Compound, Symmetry, Functional, Result
cubic NbBaO3, -, r2SCAN, barium phonon band centre 106 1/cm; niobium phonon band centre 243 1/cm; oxygen phonon band centre 397 1/cm
rhombohedral GaSc3O6, R-3, r2SCAN, scandium phonon band centre 296 1/cm; gallium phonon band centre 235 1/cm; oxygen phonon band centre 443 1/cm
Rb2CrF5, Pnma, r2SCAN+U, rubidium phonon band centre 86 1/cm; chromium phonon band centre 337 1/cm; fluorine phonon band centre 278 1/cm
cubic ordered Rb0.875Na0.125Si, Pa-3, r2SCAN, rubidium phonon band centre 62 1/cm; sodium phonon band centre 170 1/cm; silicon phonon band centre 237 1/cm